Calculated properties

rMS-RPBEl run on Ag3AuGeSb3 (P4/mmm) (remark: doubtful: it includes the strain energy of another functional's geometry) finished: energy relative to the composition-weighted average of Au4GeSb3 and Ag4GeSb3 in their Pm-3m forms = 3.918 meV per atom